DFT (r2SCAN) run on Y₃Rh₇P₂ (space group Cmmm, #65) finished: avg. Bader vol. (Y) = 13.9 Å3, avg. Bader vol. (Rh) = 18.9 Å3, avg. Bader vol. (P) = 13.7 Å3
DFT (r2SCAN) run on Li₃Ga₂(0001) (space group R3̄m, #166), top layer half a layer of Li, then Li and Ga finished: work function Φ = 2.9 eV
r2SCAN+rVV10 shifted to the HSE06 gap run on Tl₃Ca₂PaSe₆ (space group C2/m, #12) finished: computed onset energy in excess of the band gap Eg = 0.61 eV, direct absorption edge (α = 10 μm⁻¹) = 3.09 eV, linear absorption coefficient (direct transitions, 589 nm) = 0.00 per μm, η_max of an ideal 0.5 μm thick solar cell (direct transitions only) = 7.6 %
DFT (r2SCAN) run on Nb₂MoO₆ (space group P4₂/n, #86) finished: volumetric mass density = 5.96 g/cm³, energy relative to the most stable decomposition products = 24 meV/atom, E_coh = 6.52 eV per atom
DFT (r2SCAN) run on Be3ZnCd2S4Se2 (space group P1) finished: volumetric mass density = 4.344 g/cm³, average nearest-neighbor distance = 2.230 Å, lattice constant a = 6.110 Å, unit-cell parameter b = 6.541 Å, c-axis length = 6.627 Å, mean Be–neighbor distance (4 nearest neighbors) = 2.164 Å
DFT (r2SCAN) run on KZrBi (space group P4/nmm, #129) finished: computed band gap = 0.0 eV
HSE06 with spin–orbit coupling run on beta-Na₂S₂ (space group P6₃/mmc, #194), conduction-band electrons finished: maximum power factor per unit relaxation time (PF/τ) at 300 K = 3.1 ×10¹⁰ W/(m K² s), maximum power factor per unit relaxation time (PF/τ) at 600 K = 8.2 ×10¹⁰ W/(m K² s)
r2SCAN+rVV10 run on C₃₀H₁₄CuF₈O₄ (space group P1̄, #2) finished: copper electric field gradient (Vzz) = 4.00 ×10²¹ V/m², asymmetry parameter η of the Cu EFG tensor = 0.74, Cu quadrupolar coupling magnitude = 21.3 MHz, highest-frequency Cu NQR line = 11.6 MHz